Task: estimate the r2SCAN+rVV10 result for cubic ScPd3(111)/cubic HfO2(111) (remark: this method failed a lab check: work of separation).
Answer: interface separation energy 1.41 J/m²

Task: estimate the r2SCAN+rVV10 result for cubic YB12(100)/double perovskite Ca3WO6(010) (remark: this method failed a lab check: work of separation).
Answer: interface separation energy 1.97 J/m²

Task: estimate the r2SCAN+rVV10 result for antiperovskite Ti3InN(110)/TiO2(101) (I41/amd) (remark: this method failed a lab check: work of separation).
Answer: interface separation energy 2.91 J/m²

Q: What does r2SCAN+rVV10 give for P63/mmc Ta4AlC3(0001) on P-4m2 HgCdTe2(001) [zincblende (100)] (remark: this method failed a lab check: work of separation)?
A: The interface separation energy is 2.15 J/m².

Task: estimate the r2SCAN+rVV10 result for hexagonal Co(10-10)/triclinic In4Sn3O12(001) (remark: this method failed a lab check: work of separation).
Answer: interface separation energy 2.21 J/m²

Task: estimate the r2SCAN+rVV10 result for CsCl-type TbZn(110)/tetragonal CuInS2(101) (remark: this method failed a lab check: work of separation).
Answer: interface separation energy 2.06 J/m²

Task: estimate the r2SCAN+rVV10 result for cubic SrO(100)/rock-salt TbN(100).
Answer: interface separation energy 1.84 J/m², minimum atom–atom distance between film and substrate 2.48 angstrom and interface dipole -2.18 eV

Task: estimate the r2SCAN+rVV10 result for rhombohedral SmSI(0001)/orthorhombic MoO3(100).
Answer: interface separation energy 0.18 J/m², minimum atom–atom distance between film and substrate 3.35 angstrom and interface dipole -0.29 eV

Q: What does r2SCAN+rVV10 give for hexagonal InN(0001)B/cubic SrF2(111), coincidence cell 2?
A: The interface separation energy is 1.08 J/m², the minimum atom–atom distance between film and substrate is 2.34 angstrom and the interface dipole is 1.68 eV.

Q: What does r2SCAN+rVV10 give for I41/amd YSi2(001) on Pmmn Cu3Sn(001)?
A: The interface separation energy is 1.88 J/m², the minimum atom–atom distance between film and substrate is 2.27 angstrom and the ΔΦ (film relative to the substrate) is -0.10 eV.

Q: What does r2SCAN+rVV10 give for perovskite KMgH3(110)/hexagonal MoSe2(0001), coincidence cell 2?
A: The interface separation energy is 0.248 J/m², the minimum atom–atom distance between film and substrate is 2.85 angstrom and the interface dipole is -0.258 eV.

Task: estimate the r2SCAN+rVV10 result for a NiAl(110)/CaTiO3(001) (orthorhombic perovskite structure) stack (remark: this method failed a lab check: a work of adhesion's change between two substrates).
Answer: work of interfacial separation per unit area 1.32 J/m², Wad (capped at 2γ_metal) 1.32 J/m² and contact angle 110 °